* rock-salt NaF (Fm-3m), -3% uniaxial strain along [110], other dimensions held: DFT-PBE mh* (harmonic average over directions) 2.406 m0, strain energy 2.921 meV per atom, σ_uniaxial (tensile > 0) -2.723 GPa